First-principles data

Compound  Symmetry  Functional  Result
Hf<sub>3</sub>ZrO<sub>8</sub>  I-42m, tetragonal  DFT (PBE)  cell volume V 274.4 Å³; number of formula units Z 2
tungsten trioxide (WO<sub>3</sub>)  Pm-3m, cubic  DFT (PBE)  cell volume V 56.44 Å³; number of atoms in the cell 4; volume per atom 14.11 Å³